First-principles data

## GeMoO4 (space group P2/c)
DFT-r2SCAN results
cell volume (12 atoms): 131.0 Å³

## Co-Ni-Cu-Al compound Co2NiCu2Al5 (space group Cm)
r2SCAN+rVV10 results
unit cell volume: 257.8 Å³
number of formula units Z: 2

## thallium gold sulfide TlAuS2 (space group C2/c)
DFT-r2SCAN results
cell volume: 453.6 Å³
number of atoms in the cell: 16

## chromium zinc carbide Cr3Zn2C (space group P-3m1)
DFT-r2SCAN results
cell volume V: 75.30 Å³
number of formula units Z: 1
volume per atom: 12.55 Å³

## FeCo5Zn2 (space group I4/mmm)
DFT (LDA) results
volume of the unit cell: 171.0 Å³
number of formula units Z: 2

## strontium palladium scandium oxide Sr2PdScO6 (space group P21/c)
DFT-r2SCAN results
unit cell volume (Z = 2): 253.2 Å³
volume per atom: 12.66 Å³

## BiCoTeO6 (space group P-31c)
DFT-r2SCAN results
conventional cell volume (18 atoms): 222.8 Å³
volume per atom: 12.38 Å³

## Ba3Br2Cl4 (space group Amm2)
r2SCAN+D3(BJ)-ATM results
unit cell volume (18 atoms): 560.7 Å³
volume per atom: 31.15 Å³

## Zr-Ir-Ni-Sn compound ZrIrNiSn (space group R3m)
DFT-PBEsol results
unit cell volume (hexagonal axes, Z = 3): 195.7 Å³

## cesium sodium cadmium telluride Cs3NaCd4Te6 (space group F222)
r2SCAN+rVV10 results
conventional cell volume: 2125 Å³
number of formula units Z: 4

## SnMg2SiN4 (space group Ama2)
DFT (LDA) results
cell volume V (32 atoms): 383.3 Å³

## Ti-Mo-Ni compound Ti2MoNi (space group Fm-3m)
DFT-r2SCAN results
volume of the unit cell: 229.8 Å³
number of atoms in the cell: 16

## Zr-Co-Ga compound Zr4Co3Ga16 (space group P4/mmm)
DFT-r2SCAN results
cell volume (Z = 1): 365.5 Å³
volume per atom: 15.89 Å³

## lead tin magnesium selenide Pb2SnMgSe4 (space group Pm)
DFT-r2SCAN results
cell volume: 254.5 Å³
number of atoms in the cell: 8

## Cs2SiClBr5 (space group I4mm)
DFT (LDA) results
unit cell volume: 534.6 Å³
number of atoms in the cell: 18

## potassium thallium scandium chloride K2TlScCl6 (space group P4/mmm)
rev-vdW-DF2 results
volume of the conventional unit cell (Z = 1): 325.8 Å³